Simulation summary

r²SCAN run on orthorhombic Hf₃NbNi₂ (space group Fmm2) finished: E_f = -0.3 eV atom⁻¹
r²SCAN run on orthorhombic MgPd₂ (space group Pnma) finished: E_f = -0.6 eV atom⁻¹
SevenNet-0+D3(BJ) (machine-learned potential) run on hexagonal RbBaCO₃F (space group P6̄m2) finished: E_f = -2.5 eV atom⁻¹
GGA-PBEsol run on trigonal Hg₅MgSe₂Te₄ (space group P3m1) finished: E_f = -0.3 eV atom⁻¹
r2SCAN+rVV10 run on MgNpCl6 (space group R-3) finished: E_f = -2.2 eV atom⁻¹
r²SCAN run on cubic LaTa₄O₁₂ (space group Im3̄m) finished: E_f = -3.1 eV atom⁻¹
r²SCAN run on hexagonal ZrTa₂B₆ (space group P6/mmm) finished: E_f = -0.8 eV atom⁻¹
GGA-PBEsol run on orthorhombic Ti₃Ni₃In₂Ga (space group Amm2) finished: E_f = -0.4 eV atom⁻¹
r2SCAN+U run on trigonal Ti₂OF₅ (space group P3₂21) finished: E_f = -3.6 eV atom⁻¹
vdW-DF-cx run on YGaC (space group C2/m), no spin finished: E_f = -0.4 eV atom⁻¹
r²SCAN run on monoclinic VZnC (space group C2/m) finished: E_f = -0.3 eV atom⁻¹
PBEsol+D3(BJ) run on tetragonal Cd₄SnSiO₈ (space group I4̄) (remark: doubtful: it includes the strain energy of another functional's geometry) finished: E_f = -1.5 eV atom⁻¹